With the study of adsorption in HSE06+D4 (starting from r²SCAN+rVV10's structures), we obtain for a (20-1)-oriented Ag2CdGeTe2Se2 surface (C2, #5) (slab: large) an E_ads of CO (HSE06+D4) of -0.50 eV.